GaNb4S8 (F-43m) by B3LYP -> volume of the conventional unit cell (Z = 4) 1049 Å³